Calculated properties

r2SCAN, harmonic, at constant volume gives GaVO4 (Cmcm) (element: Ga) a harmonic heat capacity at 298 K by r2SCAN of 106.8 J/(mol K).

r2SCAN, harmonic, at constant volume gives AuNTi3 (Pm-3m, #221) a harmonic heat capacity at 298 K by r2SCAN of 105.0 J/(mol K).

r2SCAN, harmonic, at constant volume gives Ba3V2O8 (R-3m) a harmonic heat capacity at 298 K by r2SCAN of 254 J/(mol K).

In the lab, ZrN (rock salt, Fm-3m) shows a heat capacity of 39.6 J/(mol K). r2SCAN, harmonic, at constant volume predicts that hexagonal ZrN (P6<sub>3</sub>/mmc) has a harmonic heat capacity at 298 K by r2SCAN of 38.6 J/(mol K).

r2SCAN, harmonic, at constant volume gives tetragonal YB<sub>4</sub> (P4/mbm) (element: Y) a harmonic heat capacity at 298 K by r2SCAN of 71.0 J/(mol K).

r2SCAN, harmonic, at constant volume gives cubic V<sub>3</sub>Co<sub>2</sub>SiO (Fd-3m) a harmonic heat capacity at 298 K by r2SCAN of 146.3 J/(mol K).

r2SCAN, harmonic, at constant volume predicts that rhombohedral AuScS<sub>2</sub> (R-3m) has a harmonic heat capacity at 298 K by r2SCAN of 90.0 J/(mol K).

r2SCAN, harmonic, at constant volume predicts that Ti4MoC4N (P63/mmc) has a harmonic heat capacity at 298 K by r2SCAN of 173 J/(mol K).

r2SCAN, harmonic, at constant volume gives hexagonal La<sub>2</sub>Si<sub>3</sub>O<sub>9</sub> (P6<sub>3</sub>/m) a harmonic heat capacity at 298 K by r2SCAN of 237 J/(mol K).

r2SCAN+rVV10, harmonic, at constant volume predicts that triclinic SnAsS (P-1) has a harmonic heat capacity at 298 K by r2SCAN of 69.6 J/(mol K).

r2SCAN, harmonic, at constant volume gives rhombohedral Ra<sub>4</sub>ZrO<sub>6</sub> (R-3c) a harmonic heat capacity at 298 K by r2SCAN of 244 J/(mol K).

r2SCAN, harmonic, at constant volume predicts that orthorhombic ordered In<sub>0.5</sub>Ga<sub>0.5</sub>N (Pna2<sub>1</sub>) has a harmonic heat capacity at 298 K by r2SCAN of 37.0 J/(mol K).

r2SCAN, harmonic, at constant volume predicts that tetragonal Mn<sub>2</sub>FeB<sub>2</sub> (P4/mbm) has a harmonic heat capacity at 298 K by r2SCAN of 95.0 J/(mol K).

r2SCAN, harmonic, at constant volume predicts that CuZnScTe3 (C2/m) (element: Cu) has a harmonic heat capacity at 298 K by r2SCAN of 144.6 J/(mol K).

r2SCAN, harmonic, at constant volume predicts that Ni2Be (Pnma) has a harmonic heat capacity at 298 K by r2SCAN of 62.4 J/(mol K).

r2SCAN, harmonic, at constant volume gives Ca2HgZnS4 (I-42m) (element: Zn) a harmonic heat capacity at 298 K by r2SCAN of 184.0 J/(mol K).